DFT results

## FeI₂S₂Ti in #44
r2SCAN+rVV10 results
magnetic moment: 0.00 μB per formula unit

## Ac₂MnO₄ in #138
r2SCAN results
magnetic moment: 0.00 μB per formula unit

## Ca₂O₇V₂ in #14
r2SCAN+U results
magnetic moment: 0.00 μB per formula unit

## CoLa₂O₆Zr in #225
BLYP results
remark: not the ground state
magnetic moment: 1.01 μB per formula unit

## CaGa₂H₂Sb in #1
r2SCAN results
magnetic moment: 0.00 μB per formula unit

## PZr₃ in #86
PBEsol results
magnetic moment: 0.00 μB per formula unit

## CoFe₂Ni₂Pt₃ in #25
SCAN results
remark: another spin order may be lower
magnetic moment: 11.35 μB per formula unit

## AsV in #63
r2SCAN results
magnetic moment: 0.00 μB per formula unit

## MoN₄Si₂ in #160
r2SCAN+rVV10 results
magnetic moment: 0.00 μB per formula unit

## Ni₃Rh₂ in #71
HSE12s results
magnetic moment: 5.07 μB per formula unit

## AlBaGeLaO₆ in #216
HSE06 results
magnetic moment: 0.00 μB per formula unit

## Ba₂InO₆Os in #225
r2SCAN results
remark: not the ground state
magnetic moment: 3.0 μB per formula unit

## AuPo2Cl in Cmcm
r2SCAN+rVV10 results
magnetic moment: 0.00 μB per formula unit

## Cr₅NiO₉ in #147
r2SCAN+U results
magnetic moment: 0.00 μB per formula unit

## Co₄HfIn₄Pt₄Zr₃ in #215
BLYP results
remark: another spin order may be lower
magnetic moment: 5.21 μB per formula unit

## La₂LiO₆Re in #14
PBE results
magnetic moment: 0.00 μB per formula unit

## CoHfIrZr in #216
PBEsol results
remark: not the ground state
magnetic moment: 1.05 μB per formula unit

## Al₃N₄Ti in #6
PBEsol results
remark: another spin order may be lower
magnetic moment: 0.99 μB per formula unit

## Br₂FrI₂Tl in #15
r2SCAN+rVV10 results
magnetic moment: 0.00 μB per formula unit

## GdMg₂Pd in #63
PBE results
magnetic moment: 0.00 μB per formula unit

## CaFeLiN₂ in #14
r2SCAN results
magnetic moment: 0.00 μB per formula unit

## YNiPd2H in P4/mmm
r2SCAN results
magnetic moment: 0.00 μB per formula unit

## CaEu₄O₅ in #87
r2SCAN results
magnetic moment: 27.98 μB per formula unit

## O₄VW in #65
LAK results
magnetic moment: 2.24 μB per formula unit

## BaKNb₅O₉ in #99
r2SCAN results
magnetic moment: 0.00 μB per formula unit

## Rb₂S₅Tl₈ in #97
PBEsol results
magnetic moment: 0.00 μB per formula unit

## Ca₂InPd₂ in #15
r2SCAN results
magnetic moment: 0.00 μB per formula unit

## K5ThF9 in Cmc21
r2SCAN+rVV10 results
magnetic moment: 0.00 μB per formula unit

## K2HgSnTe4 in I-42m
PBE results
magnetic moment: 0.00 μB per formula unit

## CdGe₂I₆ in #162
r2SCAN+rVV10 results
magnetic moment: 0.00 μB per formula unit

## CoCu₃N in #160
PBE results
remark: another spin order may be lower
magnetic moment: 0.62 μB per formula unit

## Cu24Al7Sn in Pm-3m
r2SCAN results
magnetic moment: 0.00 μB per formula unit